Calculated properties

At the optB88-vdW level, LiCuSc2S4 (I-42m, #121) shows a unit-cell volume of 350.2 Å³ and a number of atoms in the cell of 16.
According to r2SCAN, CaTa2N2 (R-3m) has a unit-cell volume (hexagonal axes) of 201.2 Å³ and a number of atoms in the cell of 15.